Compound, Symmetry, Case, Theory, Remark, Result
Mg1 O6 Te1 Zn2, "C2/c, monoclinic", conduction electrons, HSE06 with spin–orbit coupling, -, thermoelectric power (TEP) at 600 K with doping of 1e+18 per cubic centimetre -443 μV/K; thermoelectric power (TEP) at 600 K with doping of 1e+19 per cubic centimetre -250 μV/K; thermoelectric power (TEP) at 600 K with doping of 1e+20 per cubic centimetre -91 μV/K
Ag3 Bi1 S3, "R3c, rhombohedral", conduction electrons, HSE06 with spin–orbit coupling, -, thermoelectric power (TEP) at 600 K with doping of 1e+18 per cubic centimetre -617 μV/K; thermoelectric power (TEP) at 600 K with doping of 1e+19 per cubic centimetre -419 μV/K; thermoelectric power (TEP) at 600 K with doping of 1e+20 per cubic centimetre -227 μV/K; thermoelectric power (TEP) at 600 K with doping of 1e+21 per cubic centimetre -74 μV/K
Pt1 S2, "R3̄m, rhombohedral", conduction electrons, r2SCAN with spin–orbit coupling, "The undoped crystal's own electrons and holes change the coefficient by 10 μV/K or more up to 10¹⁸ per cm³ at 900 K, and the second set's often at heavier doping and lower temperature too. Those values hang on the gap, and on giving electrons and holes the same relaxation time. r2SCAN usually makes a gap too narrow. HSE06 gives these bands a gap of 1.55 eV", thermoelectric power (TEP) at 600 K with doping of 1e+18 per cubic centimetre -720 μV/K; thermoelectric power (TEP) at 600 K with doping of 1e+19 per cubic centimetre -522 μV/K; thermoelectric power (TEP) at 600 K with doping of 1e+20 per cubic centimetre -326 μV/K; thermoelectric power (TEP) at 600 K with doping of 1e+21 per cubic centimetre -147 μV/K
rhombohedral Bi, -, conduction electrons, r2SCAN with spin–orbit coupling, "The undoped crystal's own electrons and holes change the coefficient by 10 μV/K or more up to 10¹⁹ per cm³ at 300 K, up to 10¹⁹ at 600 K and up to 10²⁰ at 900 K, and the second set's often at heavier doping and lower temperature too. Those values hang on the overlap, and on giving electrons and holes the same relaxation time. r2SCAN can close a real gap. HSE06 gives these bands no gap", thermoelectric power (TEP) at 600 K with doping of 1e+18 per cubic centimetre -36 μV/K; thermoelectric power (TEP) at 600 K with doping of 1e+19 per cubic centimetre -56 μV/K; thermoelectric power (TEP) at 600 K with doping of 1e+20 per cubic centimetre -86 μV/K; thermoelectric power (TEP) at 600 K with doping of 1e+21 per cubic centimetre -93 μV/K
S3 Sb2, "P1̄, triclinic", hole carriers, r2SCAN with spin–orbit coupling, -, thermoelectric power (TEP) at 600 K with doping of 1e+18 per cubic centimetre 656 μV/K; thermoelectric power (TEP) at 600 K with doping of 1e+19 per cubic centimetre 458 μV/K; thermoelectric power (TEP) at 600 K with doping of 1e+20 per cubic centimetre 263 μV/K; thermoelectric power (TEP) at 600 K with doping of 1e+21 per cubic centimetre 96 μV/K
ordered Mg₀.₂₅Cd₀.₇₅O, "Cmmm, orthorhombic", conduction electrons, HSE06 with spin–orbit coupling, -, thermoelectric power (TEP) at 600 K with doping of 1e+18 per cubic centimetre -384 μV/K; thermoelectric power (TEP) at 600 K with doping of 1e+19 per cubic centimetre -196 μV/K; thermoelectric power (TEP) at 600 K with doping of 1e+20 per cubic centimetre -62 μV/K
Ge1 Se2 Sr1, "Pmc2₁, orthorhombic", conduction electrons, r2SCAN with spin–orbit coupling, "The undoped crystal's own electrons and holes change the coefficient by 10 μV/K or more up to 10¹⁸ per cm³ at 900 K, and the second set's often at heavier doping and lower temperature too. Those values hang on the gap, and on giving electrons and holes the same relaxation time. r2SCAN usually makes a gap too narrow. HSE06 gives these bands a gap of 1.07 eV", thermoelectric power (TEP) at 600 K with doping of 1e+18 per cubic centimetre -467 μV/K; thermoelectric power (TEP) at 600 K with doping of 1e+19 per cubic centimetre -272 μV/K; thermoelectric power (TEP) at 600 K with doping of 1e+20 per cubic centimetre -107 μV/K
Ca1 O6 Sb1 V1, "P3̄1c, trigonal", hole carriers, r2SCAN with spin–orbit coupling, "The holes are so heavy that they may hop rather than move in bands, which the calculation assumes", thermoelectric power (TEP) at 600 K with doping of 1e+18 per cubic centimetre 850 μV/K; thermoelectric power (TEP) at 600 K with doping of 1e+19 per cubic centimetre 652 μV/K; thermoelectric power (TEP) at 600 K with doping of 1e+20 per cubic centimetre 453 μV/K; thermoelectric power (TEP) at 600 K with doping of 1e+21 per cubic centimetre 255 μV/K
Ba(H2PO2)2, Ccce, holes, r2SCAN with spin–orbit coupling, -, thermoelectric power (TEP) at 600 K with doping of 1e+18 per cubic centimetre 693 μV/K; thermoelectric power (TEP) at 600 K with doping of 1e+19 per cubic centimetre 495 μV/K; thermoelectric power (TEP) at 600 K with doping of 1e+20 per cubic centimetre 298 μV/K; thermoelectric power (TEP) at 600 K with doping of 1e+21 per cubic centimetre 119 μV/K
ordered Ba₀.₅Sr₀.₅ZnF₄, "I4̄, tetragonal", hole carriers, r2SCAN with spin–orbit coupling, "The holes are so heavy that they may hop rather than move in bands, which the calculation assumes", thermoelectric power (TEP) at 600 K with doping of 1e+18 per cubic centimetre 750 μV/K; thermoelectric power (TEP) at 600 K with doping of 1e+19 per cubic centimetre 552 μV/K; thermoelectric power (TEP) at 600 K with doping of 1e+20 per cubic centimetre 354 μV/K; thermoelectric power (TEP) at 600 K with doping of 1e+21 per cubic centimetre 157 μV/K
Cu3 La3 Sb4, "I4̄3d, cubic", conduction electrons, r2SCAN with spin–orbit coupling, "The undoped crystal's own electrons and holes change the coefficient by 10 μV/K or more up to 10¹⁹ per cm³ at 600 K and up to 10¹⁹ at 900 K, and the second set's often at heavier doping and lower temperature too. Those values hang on the gap, and on giving electrons and holes the same relaxation time. r2SCAN usually makes a gap too narrow. HSE06 gives these bands a gap of 0.40 eV", thermoelectric power (TEP) at 600 K with doping of 1e+18 per cubic centimetre -186 μV/K; thermoelectric power (TEP) at 600 K with doping of 1e+19 per cubic centimetre -258 μV/K; thermoelectric power (TEP) at 600 K with doping of 1e+20 per cubic centimetre -121 μV/K; thermoelectric power (TEP) at 600 K with doping of 1e+21 per cubic centimetre -55 μV/K
ordered Sr₀.₅Ca₀.₅SnTe₂, "P2/m, monoclinic", hole carriers, HSE06 with spin–orbit coupling, -, thermoelectric power (TEP) at 600 K with doping of 1e+18 per cubic centimetre 442 μV/K; thermoelectric power (TEP) at 600 K with doping of 1e+19 per cubic centimetre 255 μV/K; thermoelectric power (TEP) at 600 K with doping of 1e+20 per cubic centimetre 126 μV/K; thermoelectric power (TEP) at 600 K with doping of 1e+21 per cubic centimetre 57 μV/K